{"compound": "tetragonal GeS2", "space_group": "I-42d, No. 122", "method": "DFT-r2SCAN", "reflectivity at 58.4 nm (TDDFT) [%]": 8.9, "reflectivity at 30.4 nm (TDDFT) [%]": 0.19, "TDDFT absorption depth at 58.4 nm [nm]": 22.8, "TDDFT absorption depth at 30.4 nm [nm]": 133.6}